r²SCAN+rVV10 run on Ba2LaTe3 in P-3m1 finished: closest La–Te contact distance = 3.29 Å, closest Ba–Te contact distance = 3.45 Å
r²SCAN+rVV10 run on InSe3 in P1 finished: NN Se–Se separation = 2.35 Å, closest In–Se contact distance = 2.57 Å
r2SCAN run on Cs3AcNb2O8 in P-3m1 finished: closest Nb–O contact distance = 1.79 Å, closest Ac–O contact distance = 2.50 Å, closest Cs–O contact distance = 2.82 Å
r2SCAN run on CeAu4Cd2 in I4/mmm finished: NN Cd–Cd separation = 2.79 Å, NN Au–Au separation = 2.81 Å, closest Ce–Au contact distance = 3.09 Å
r2SCAN run on TaAs in P-6m2 finished: closest Ta–As contact distance = 2.62 Å
r2SCAN run on Sr3CaZn2 in P4/mmm finished: closest Sr–Zn contact distance = 3.33 Å, NN Ca–Ca separation = 3.94 Å
r2SCAN run on CuRu3O12 in R3c finished: closest Ru–O contact distance = 1.68 Å, closest Cu–O contact distance = 2.01 Å
r²SCAN+rVV10 run on FrBiCl14 in P1 finished: NN Cl–Cl separation = 2.02 Å, closest Bi–Cl contact distance = 2.47 Å, closest Fr–Cl contact distance = 3.53 Å